[r2SCAN+U] BaCo(CO3)F2 in P63, no. 173: mean electron mass = 8.90 electron masses
[HSE06 + spin-orbit coupling] zinc selenide in Fm-3m, no. 225: undoped carriers of each sign (300 K) = 1.7e+20 per cm³, undoped carriers of each sign (600 K) = 2.3e+20 per cm³, undoped carriers of each sign (900 K) = 3e+20 per cm³
[r2SCAN] HoPtSn in P-62m, no. 189: mean interband ε2 from 800 to 2500 nm = 16
[r2SCAN with HSE06 band edges] Li4SrP2 in R-3m, no. 166, S_{P} center, in the growth that favours it most: formation energy with Fermi level at valence band top (charge +1) = -0.94 eV, formation energy with Fermi level at valence band top (charge 0) = 0.68 eV
[r2SCAN+U] Mn4SiO7 in P63, no. 173, at 600 K: lattice thermal conductivity (a) = 1.8 W/(m K), lattice thermal conductivity (b) = 1.8 W/(m K), lattice thermal conductivity (c) = 3.6 W/(m K)
[r2SCAN+rVV10] P2Se in P21/m, at 600 K: lattice thermal conductivity within one 100 nm grain (a) = 1.7 W/(m K), lattice thermal conductivity within one 100 nm grain (b) = 7.8 W/(m K), lattice thermal conductivity within one 100 nm grain (c) = 0.57 W/(m K)
[r2SCAN with HSE06 band edges] V3Si on AlGaN2(000-1) (remark: this method failed its lab check): electron barrier = 1.68 eV, hole barrier = 2.50 eV
[DD-RSH-CAM] sodium trithiocarbonate in C2/c, no. 15: computed excess of the least direct gap over the band gap by DD-RSH-CAM = 0.48 eV
[r2SCAN] HfTiCr4 in Pmma: longest distance from Hf to its first shell of neighbours = 3.036 Å
[r2SCAN] AlNbO4 in F-43m: nearest neighbours (Al–O) = 1.75 Å, nearest neighbours (Nb–O) = 1.84 Å
[r2SCAN] Ba2Ru2AsPF2 in Imma, no. 74, +4.5% shear strain between [100] and [001]: computed band gap = 0.0 eV
[r2SCAN] Zr4InSiC2 in P-6m2, no. 187: mean interband ε2 from 800 to 2500 nm = 29
[r2SCAN] HfTaCAs in P63mc, no. 186: colour CIELAB (L*) = 75, colour CIELAB (a*) = 2, colour CIELAB (b*) = 9, colour CIELAB (C*) = 9
[HSE06] Ba3CrO5 in I4/mcm, no. 140: computed least direct gap = 3.25 eV
[HSE06] potassium sulfite in P-3m1, no. 164: computed band gap = 6.3 eV
[r2SCAN] Ag2Cu2Zn in R-3m, no. 166: density = 9.423 g/cm³, mean distance to the nearest neighbour = 2.623 Å, lattice constant a = 2.759 Å, lattice constant c = 32.74 Å, mean distance from the Ag site to its 12 nearest neighbours = 2.801 Å
[r2SCAN+rVV10] lead(II) oxide in I4/m, no. 87: mean Bader basin volume (Pb) = 28.6 Å³, mean Bader basin volume (O) = 16.2 Å³
[PBEsol] Hf5Te4 in I4/m, no. 87, +1% biaxial strain in the (001) plane: density of states within about 0.2 eV of the Fermi level = 0.492 states/eV per atom, energy relative to the unstrained cell = 1.234 meV/atom, mean in-plane stress, positive in tension = 0.928 GPa
[r2SCAN] Ni2In-type calcium fluoride: net moment = 0.0 μB per atom
[r2SCAN] Ni7SnSb2 in I4/mmm, no. 139, 121Sb Mössbauer spectrum: isomer shift against InSb (Sb) = 2.24 mm/s, quadrupole coupling (Sb) = 3.63 mm/s, field gradient Vzz (Sb) = -8.29 ×10²¹ V/m², field gradient's asymmetry (Sb) = 0.00
[HSE06] Mn2MoN in R-3m, no. 166 (remark: not the ground state; doubtful: it includes the strain energy of another functional's geometry): energy relative to the P-6m2 structure = -248.8 meV/atom
[Boltzmann equation in the hybrid HSE06] PbVO3 in P4mm, temperature: 300: mean width of the phonons, as a share of their frequency, at 300 K by the Boltzmann equation in HSE06 = 1.91 %, share of the lattice thermal conductivity that is tunnelling between modes at 300 K by the Boltzmann equation in HSE06 = 1.57 %
[r2SCAN + spin-orbit coupling] BaSr2As2 in P-3m1, no. 164: undoped conductivity over relaxation time (a, 900 K) = 0.00046 ×10¹⁸ per Ω m s, undoped conductivity over relaxation time (c, 900 K) = 0.00064 ×10¹⁸ per Ω m s
[r2SCAN] Sc6CuZn5 in Cmmm, no. 65: electrons per atom (filled shells, Sc 3d) = 2.1, band centre from the Fermi level (filled shells, Sc 3d) = -1.64 eV, electrons per atom (filled shells, Cu 3d) = 9.7, band centre from the Fermi level (filled shells, Cu 3d) = -3.25 eV, electrons per atom (filled shells, Zn 3d) = 9.9, band centre from the Fermi level (filled shells, Zn 3d) = -7.27 eV